Calculated properties

r²SCAN predicts that TaAuAl2 in #123 (remark: metallic, and in good metals electrons carry most of the heat) has a K/G of 2.16, a longitudinal wave velocity of 4.85 km/s, a sound velocity v_T (shear mode) of 2.60 km/s, a v_m of 2.90 km/s, a θ_Debye of 343 K and a κ_min of 0.88 W/m-K.